First-principles data

Zr2N2Te [Immm] was studied in r2SCAN, harmonic, where its lowest zone-centre optical mode frequency calculated with r2SCAN (negative if imaginary) equals 32 cm⁻¹, its r2SCAN wavenumber of the highest optical mode at Γ excluding the non-analytical term equals 625 cm⁻¹, its lowest r2SCAN phonon frequency at zone-boundary points q = G/2 (negative if imaginary) equals -33 cm⁻¹, its r2SCAN imaginary soft-mode frequency (most negative value, 0 if none) equals -33 cm⁻¹ and its highest phonon frequency calculated with r2SCAN equals 751 cm⁻¹. CsCl-type YRh was studied in r2SCAN, harmonic, where its lowest zone-centre optical mode frequency calculated with r2SCAN (negative if imaginary) equals 144 cm⁻¹, its r2SCAN wavenumber of the highest optical mode at Γ excluding the non-analytical term equals 144 cm⁻¹, its lowest r2SCAN phonon frequency at zone-boundary points q = G/2 (negative if imaginary) equals 87 cm⁻¹, its r2SCAN imaginary soft-mode frequency (most negative value, 0 if none) equals 0 cm⁻¹, its highest phonon frequency calculated with r2SCAN equals 214 cm⁻¹ and its r²SCAN mean phonon frequency equals 128 cm⁻¹. AgSn2Te3 [P4/mmm, No. 123] was studied in r2SCAN+rVV10, harmonic, where its lowest zone-centre optical mode frequency calculated with r2SCAN (negative if imaginary) equals 22 cm⁻¹, its r2SCAN wavenumber of the highest optical mode at Γ excluding the non-analytical term equals 130 cm⁻¹, its lowest r2SCAN phonon frequency at zone-boundary points q = G/2 (negative if imaginary) equals -36 cm⁻¹, its r2SCAN imaginary soft-mode frequency (most negative value, 0 if none) equals -36 cm⁻¹ and its highest phonon frequency calculated with r2SCAN equals 139 cm⁻¹. Ag2SiS3 [P21/c] (element: Ag) was studied in r2SCAN, harmonic, where its lowest zone-centre optical mode frequency calculated with r2SCAN (negative if imaginary) equals 27 cm⁻¹, its r2SCAN wavenumber of the highest optical mode at Γ excluding the non-analytical term equals 592 cm⁻¹, its lowest r2SCAN phonon frequency at zone-boundary points q = G/2 (negative if imaginary) equals 20 cm⁻¹, its r2SCAN imaginary soft-mode frequency (most negative value, 0 if none) equals 0 cm⁻¹, its highest phonon frequency calculated with r2SCAN equals 592 cm⁻¹ and its r²SCAN mean phonon frequency equals 211 cm⁻¹.